DFT results

crystal, symmetry, system, theory, remark, result
Ni3P2, P-4m2, +2% uniaxial strain along [100], PBEsol+DMFT, -, electronic heat capacity coefficient γ 9.630 mJ/(mol K²)
Y2CoTiO6, P2_1/c, -, r²SCAN+U, -, isochoric heat capacity (50 K) 24 J/(mol K); isochoric heat capacity (100 K) 76 J/(mol K); isochoric heat capacity (200 K) 156 J/(mol K); isochoric heat capacity (298 K) 196 J/(mol K); isochoric heat capacity (600 K) 234 J/(mol K); isochoric heat capacity (1000 K) 243 J/(mol K)
Mg8Ir2Ga, C2/m, -, r2SCAN, -, energy above hull 60 meV/atom; cohesive energy 3.07 eV/atom; states at Fermi level 0.29 per eV per atom; unenhanced Sommerfeld coefficient 7.6 mJ/(mol K²); density 5.37 g/cm³; formation energy with spin-orbit coupling -0.262 eV/atom
amorphous W80Mo20, -, -, r2SCAN, a learned potential made the glass; some cells are partly ordered, states at Fermi level 0.70 per eV per atom; bare Sommerfeld coefficient 1.9 ×10⁻⁴ k_B/K per atom